a learned potential, quasi-harmonic to first order, at constant pressure, without any electrons' part, on a structure that the potential relaxed and DFT didn't run on Al4B6O15 in R3 finished: molar heat capacity Cp at room temperature using a machine-learning force field = 335 J/(mol K)
a learned potential, quasi-harmonic to first order, at constant pressure, without any electrons' part, on a structure that the potential relaxed and DFT didn't run on Ga3CuP2Se2 in P-4m2 finished: molar heat capacity Cp at room temperature using a machine-learning force field = 181.6 J/(mol K)
a learned potential, quasi-harmonic to first order, at constant pressure, without any electrons' part, on a structure that the potential relaxed and DFT didn't run on Zr5Si3N in P63/mcm finished: molar heat capacity Cp at room temperature using a machine-learning force field = 198.0 J/(mol K)
a learned potential, quasi-harmonic to first order, at constant pressure, without any electrons' part, on a structure that the potential relaxed and DFT didn't run on Sc3Rh2Ga9 in Immm finished: molar heat capacity Cp at room temperature using a machine-learning force field = 336 J/(mol K)
a learned potential, quasi-harmonic to first order, at constant pressure, without any electrons' part, on a structure that the potential relaxed and DFT didn't run on monoclinic K2TeBr6 in P2_1/c finished: molar heat capacity Cp at room temperature using a machine-learning force field = 230.4 J/(mol K)
a learned potential, quasi-harmonic to first order, at constant pressure, without any electrons' part, on a structure that the potential relaxed and DFT didn't run on HfY3N4 in C2/m finished: molar heat capacity Cp at room temperature using a machine-learning force field = 162.4 J/(mol K)
a learned potential, quasi-harmonic to first order, at constant pressure, without any electrons' part, on a structure that the potential relaxed and DFT didn't run on InSc2S4 in C2/m finished: molar heat capacity Cp at room temperature using a machine-learning force field = 157.5 J/(mol K)
a learned potential, quasi-harmonic to first order, at constant pressure, on a structure that the potential relaxed and DFT didn't run on Li2O2 in C2/m finished: molar heat capacity Cp at room temperature using a machine-learning force field = 73.6 J/(mol K); vs measured: Li2O2 (P63/mmc): heat capacity = 16.88 cal/(mol K) (298 K)
a learned potential, quasi-harmonic to first order, at constant pressure, without any electrons' part, on a structure that the potential relaxed and DFT didn't run on Al5Mn13Cu6Te24 in C222 finished: molar heat capacity Cp at room temperature using a machine-learning force field = 1147 J/(mol K)
a learned potential, quasi-harmonic to first order, at constant pressure, without any electrons' part, on a structure that the potential relaxed and DFT didn't run on ZnTc2Si3 in Amm2 finished: molar heat capacity Cp at room temperature using a machine-learning force field = 130.8 J/(mol K)
a learned potential, quasi-harmonic to first order, at constant pressure, without any electrons' part, on a structure that the potential relaxed and DFT didn't run on CoTeO4 in P2_1/c finished: molar heat capacity Cp at room temperature using a machine-learning force field = 109.2 J/(mol K)
a learned potential, quasi-harmonic to first order, at constant pressure, without any electrons' part, on a structure that the potential relaxed and DFT didn't run on W3Zr2CeLa2N12 in I4_1/acd finished: molar heat capacity Cp at room temperature using a machine-learning force field = 378 J/(mol K)
a learned potential, quasi-harmonic to first order, at constant pressure, without any electrons' part, on a structure that the potential relaxed and DFT didn't run on GaMg2AgTe4 in I-42m finished: molar heat capacity Cp at room temperature using a machine-learning force field = 190.4 J/(mol K)
a learned potential, quasi-harmonic to first order, at constant pressure, on a structure that the potential relaxed and DFT didn't run on CuAlTeS in Cc finished: molar heat capacity Cp at room temperature using a machine-learning force field = 90.8 J/(mol K)
a learned potential, quasi-harmonic to first order, at constant pressure, without any electrons' part, on a structure that the potential relaxed and DFT didn't run on BeCo2V3N in Fd-3m finished: molar heat capacity Cp at room temperature using a machine-learning force field = 144.9 J/(mol K)